compound, symmetry, functional, result
InSnBr3, R-3, r2SCAN+rVV10, average volume of indium atoms by Bader partitioning 30.7 Å³; average volume of tin atoms by Bader partitioning 28.5 Å³; average volume of bromine atoms by Bader partitioning 37.5 Å³
IrAc₂Br, R3̄m, r2SCAN+rVV10, average volume of actinium atoms by Bader partitioning 28.5 Å³; average volume of iridium atoms by Bader partitioning 35.5 Å³; average volume of bromine atoms by Bader partitioning 38.9 Å³
MoNaRb₂F₆, Fm3̄m, r2SCAN+U, average volume of rubidium atoms by Bader partitioning 24.4 Å³; average volume of sodium atoms by Bader partitioning 7.6 Å³; average volume of molybdenum atoms by Bader partitioning 12.3 Å³; average volume of fluorine atoms by Bader partitioning 15.2 Å³
C₂₆H₃₂N₂O₁₃, C2, r2SCAN+rVV10, average volume of carbon atoms by Bader partitioning 8.5 Å³; average volume of hydrogen atoms by Bader partitioning 5.6 Å³; average volume of oxygen atoms by Bader partitioning 16.7 Å³; average volume of nitrogen atoms by Bader partitioning 13.5 Å³
Al₂AuCu₆, P1̄, DFT-r2SCAN, average volume of copper atoms by Bader partitioning 13.1 Å³; average volume of gold atoms by Bader partitioning 21.9 Å³; average volume of aluminum atoms by Bader partitioning 7.2 Å³
Ga₄CuPd₃Ba₂, P4̄m2, DFT-r2SCAN, average volume of barium atoms by Bader partitioning 25.1 Å³; average volume of palladium atoms by Bader partitioning 23.6 Å³; average volume of copper atoms by Bader partitioning 17.5 Å³; average volume of gallium atoms by Bader partitioning 18.1 Å³
IrCuLa₂O₆, C2/m, r2SCAN+U, average volume of lanthanum atoms by Bader partitioning 17.9 Å³; average volume of copper atoms by Bader partitioning 8.9 Å³; average volume of iridium atoms by Bader partitioning 12.0 Å³; average volume of oxygen atoms by Bader partitioning 11.6 Å³
Mg₁₃Sc₁₁, Cmmm, DFT-r2SCAN, average volume of scandium atoms by Bader partitioning 18.6 Å³; average volume of magnesium atoms by Bader partitioning 27.2 Å³
ThPbRb₂Se₄, P2/m, r2SCAN+rVV10, average volume of rubidium atoms by Bader partitioning 29.0 Å³; average volume of lead atoms by Bader partitioning 26.4 Å³; average volume of thorium atoms by Bader partitioning 22.6 Å³; average volume of selenium atoms by Bader partitioning 39.2 Å³
Au₃Ir₃La₈N, R3̄m, DFT-r2SCAN, average volume of lanthanum atoms by Bader partitioning 24.7 Å³; average volume of iridium atoms by Bader partitioning 34.5 Å³; average volume of gold atoms by Bader partitioning 37.9 Å³; average volume of nitrogen atoms by Bader partitioning 17.6 Å³
AuAg₂Ca₅, I4/mcm, DFT-r2SCAN, average volume of calcium atoms by Bader partitioning 17.5 Å³; average volume of silver atoms by Bader partitioning 40.6 Å³; average volume of gold atoms by Bader partitioning 58.0 Å³
LiRbSiAs₂, C2/m, r2SCAN+rVV10, average volume of rubidium atoms by Bader partitioning 28.4 Å³; average volume of lithium atoms by Bader partitioning 3.5 Å³; average volume of silicon atoms by Bader partitioning 15.2 Å³; average volume of arsenic atoms by Bader partitioning 36.4 Å³
PdMgBa, Cmcm, r2SCAN+rVV10, average volume of barium atoms by Bader partitioning 38.0 Å³; average volume of magnesium atoms by Bader partitioning 7.6 Å³; average volume of palladium atoms by Bader partitioning 46.5 Å³
RuFeSrGe₂, I4̄m2, DFT-r2SCAN, average volume of strontium atoms by Bader partitioning 17.8 Å³; average volume of iron atoms by Bader partitioning 13.8 Å³; average volume of ruthenium atoms by Bader partitioning 20.2 Å³; average volume of germanium atoms by Bader partitioning 20.9 Å³
ZrPd6Au2, P42/mnm, DFT-r2SCAN, average volume of zirconium atoms by Bader partitioning 12.1 Å³; average volume of palladium atoms by Bader partitioning 15.9 Å³; average volume of gold atoms by Bader partitioning 18.0 Å³
GaIrZr, Pnma, DFT-r2SCAN, average volume of zirconium atoms by Bader partitioning 13.6 Å³; average volume of iridium atoms by Bader partitioning 24.3 Å³; average volume of gallium atoms by Bader partitioning 13.8 Å³
Ti₄Cr₂Ra₂O₁₃, C2/m, r2SCAN+U, average volume of radium atoms by Bader partitioning 26.4 Å³; average volume of chromium atoms by Bader partitioning 7.6 Å³; average volume of titanium atoms by Bader partitioning 7.0 Å³; average volume of oxygen atoms by Bader partitioning 13.4 Å³
Ba3Cu2Al9, Immm, DFT-r2SCAN, average volume of barium atoms by Bader partitioning 28.7 Å³; average volume of copper atoms by Bader partitioning 24.2 Å³; average volume of aluminum atoms by Bader partitioning 21.5 Å³
Ni₁₆Hf₆Ge₇, Fm3̄m, DFT-r2SCAN, average volume of hafnium atoms by Bader partitioning 14.2 Å³; average volume of nickel atoms by Bader partitioning 12.5 Å³; average volume of germanium atoms by Bader partitioning 13.7 Å³
Na₂KPO₃S, Cm, DFT-r2SCAN, average volume of potassium atoms by Bader partitioning 20.2 Å³; average volume of sodium atoms by Bader partitioning 9.0 Å³; average volume of phosphorus atoms by Bader partitioning 4.3 Å³; average volume of oxygen atoms by Bader partitioning 18.3 Å³; average volume of sulfur atoms by Bader partitioning 33.7 Å³
ZnSr₃Ge₂O₈, P3̄m1, DFT-r2SCAN, average volume of strontium atoms by Bader partitioning 16.7 Å³; average volume of zinc atoms by Bader partitioning 8.3 Å³; average volume of germanium atoms by Bader partitioning 7.5 Å³; average volume of oxygen atoms by Bader partitioning 14.6 Å³
InPd₈V₂, C2/m, DFT-r2SCAN, average volume of vanadium atoms by Bader partitioning 10.3 Å³; average volume of palladium atoms by Bader partitioning 16.4 Å³; average volume of indium atoms by Bader partitioning 14.7 Å³
CuCoGe, P4/nmm, DFT-r2SCAN, average volume of cobalt atoms by Bader partitioning 10.9 Å³; average volume of copper atoms by Bader partitioning 12.5 Å³; average volume of germanium atoms by Bader partitioning 15.1 Å³
C₁₈H₁₂N₂NiS₂, P2₁/c, r2SCAN+rVV10, average volume of nitrogen atoms by Bader partitioning 11.5 Å³; average volume of hydrogen atoms by Bader partitioning 6.5 Å³; average volume of nickel atoms by Bader partitioning 10.2 Å³; average volume of carbon atoms by Bader partitioning 9.9 Å³; average volume of sulfur atoms by Bader partitioning 23.6 Å³
AlLa₃O, Cmcm, r2SCAN+rVV10, average volume of lanthanum atoms by Bader partitioning 26.6 Å³; average volume of aluminum atoms by Bader partitioning 34.8 Å³; average volume of oxygen atoms by Bader partitioning 13.2 Å³
Bi₂PtPd₆, C2/m, DFT-r2SCAN, average volume of palladium atoms by Bader partitioning 16.3 Å³; average volume of platinum atoms by Bader partitioning 19.0 Å³; average volume of bismuth atoms by Bader partitioning 18.5 Å³
TaNi2Se6, C2/m, r2SCAN+rVV10, average volume of nickel atoms by Bader partitioning 10.4 Å³; average volume of tantalum atoms by Bader partitioning 13.2 Å³; average volume of selenium atoms by Bader partitioning 25.1 Å³
Cu₅Zr, F4̄3m, DFT-r2SCAN, average volume of zirconium atoms by Bader partitioning 13.6 Å³; average volume of copper atoms by Bader partitioning 13.2 Å³
WCrF₆, R3̄, r2SCAN+U, average volume of chromium atoms by Bader partitioning 7.5 Å³; average volume of tungsten atoms by Bader partitioning 13.7 Å³; average volume of fluorine atoms by Bader partitioning 13.7 Å³
AlCr₂TiC₂, P6₃/mmc, DFT-r2SCAN, average volume of titanium atoms by Bader partitioning 7.6 Å³; average volume of chromium atoms by Bader partitioning 11.1 Å³; average volume of aluminum atoms by Bader partitioning 15.3 Å³; average volume of carbon atoms by Bader partitioning 10.8 Å³
ScTiCoNi, F-43m, DFT-r2SCAN, average volume of scandium atoms by Bader partitioning 10.1 Å³; average volume of titanium atoms by Bader partitioning 11.0 Å³; average volume of cobalt atoms by Bader partitioning 18.5 Å³; average volume of nickel atoms by Bader partitioning 18.6 Å³
InFe₈Nb₃, P3m1, DFT-r2SCAN, average volume of niobium atoms by Bader partitioning 15.1 Å³; average volume of iron atoms by Bader partitioning 13.0 Å³; average volume of indium atoms by Bader partitioning 17.1 Å³